1. Ta2Nb4CN2 (C2): PET-OMat-S (machine-learned potential) unit cell volume (18 atoms) 249.5 Å³
2. Si4C (R-3m): PBEsol unit cell volume (hexagonal axes) 471.1 Å³, number of formula units Z 6, volume per atom 15.70 Å³
3. tetragonal lead zirconate titanate 50/50 (Pb₂ZrTiO₆) (P4mm): PBE unit cell volume (10 atoms) 142.7 Å³, volume per atom 14.27 Å³
4. tetragonal Bi₄La₂Pt₃Sr (I4̄2d): r2SCAN unit cell volume 1082 Å³, number of formula units Z 4
5. monoclinic CuF₅Sr (C2/c): r2SCAN unit cell volume (28 atoms) 427.3 Å³
6. V2WFe2 (R-3m): MACE-MPA-0 (machine-learned potential) unit cell volume (hexagonal axes, 15 atoms) 195.5 Å³
7. monoclinic Cd₂HgS₂Te (Cm): LDA unit cell volume (Z = 2) 327.1 Å³
8. Cs2BaSrCl6 (P4/m): BEEF-vdW unit cell volume (10 atoms) 399.4 Å³
9. orthorhombic gallium sesquiselenide (Imm2): HSE06 unit cell volume 256.1 Å³, number of atoms in the cell 10, volume per atom 25.61 Å³
10. monoclinic Al₃CrO₆ (Cm): r2SCAN+U unit cell volume (Z = 2) 194.4 Å³
11. cubic Nb₃W₅ (Im3̄m): r2SCAN unit cell volume 264.8 Å³, number of atoms in the cell 16
12. Sr2NbTiO6 (P4/mmm): SevenNet-l3i5 (machine-learned potential) unit cell volume (Z = 1) 130.2 Å³